When a (113)-oriented surface of orthorhombic HfTa3Ni2 (Fmm2) (non-spin-polarized) is calculated with r2SCAN meta-GGA, the specific surface energy is 2.5 J/m^2.
When a (110)-oriented surface of orthorhombic Ti7GeO16 (Pmmm) is calculated with r2SCAN meta-GGA, the specific surface energy is 0.9 J/m^2.